Simulation summary

rock salt hafnium carbide (space group Fm-3m, cubic) by PBEsol -> unit cell volume 97.77 Å³, number of formula units Z 4
CsNaMg2AsP (space group Imm2) by PET-MAD-S 1.6 (machine-learned potential) -> unit cell volume 670.3 Å³, number of formula units Z 4
Au2SiSe3 (space group Cc, monoclinic) by r2SCAN+SOC -> cell volume 599.1 Å³, number of atoms in the cell 24, volume per atom 24.96 Å³
α-mercury sulfide by r2SCAN+rVV10 -> unit cell volume (6 atoms) 142.9 Å³
Ca3Ag3As2P (space group P-6, hexagonal) by r2SCAN -> cell volume 187.9 Å³, number of atoms in the cell 9, volume per atom 20.88 Å³
ScPt2Ga4 (space group R-3m, rhombohedral) by HSE06 -> unit cell volume (hexagonal axes, 21 atoms) 348.6 Å³, volume per atom 16.60 Å³
K2WO3(TeO3) (space group P213, cubic) by HSE06 -> cell volume 643.2 Å³, number of atoms in the cell 40
LiTl11Pa4F32 (space group P1, triclinic) by PBE0 -> volume of the conventional unit cell (48 atoms) 933.1 Å³
cubic strontium titanate by r2SCAN+D3(BJ) -> volume of the unit cell (Z = 1) 59.09 Å³
LaRuZnB2 (space group I-4m2) by mBEEF -> unit cell volume (Z = 2) 148.4 Å³
Y4MnFe2AlO12 (space group P21/c, monoclinic) by r2SCAN -> unit cell volume 440.0 Å³, number of atoms in the cell 40, volume per atom 11.00 Å³
YMnRuP2 (space group I-4m2) by HISS -> unit cell volume 145.7 Å³, number of atoms in the cell 10, volume per atom 14.57 Å³